B1 In2 P3 (space group I-4m2, #119) by PET-OMAD-S (machine-learned potential) -> bulk elastic modulus 85 GPa
Al1 N1 Ni1 O1 (space group P4/nmm, #129) by DFT (r2SCAN) -> bulk elastic modulus 189 GPa
MgFeAl4 (space group Pmma) by DFT (r2SCAN) -> bulk elastic modulus 82 GPa
Ge1 La1 P1 Rh2 (space group P4/nmm, #129) by DFT (r2SCAN) -> bulk elastic modulus 155 GPa